Sc4HfN4 (space group I4/m) by DFT (LDA) -> volume of the conventional unit cell 219.8 Å³, number of formula units Z 2
Cs3SeF (space group Pm-3m) by r2SCAN+rVV10 -> volume of the conventional unit cell (5 atoms) 179.9 Å³, volume per atom 35.98 Å³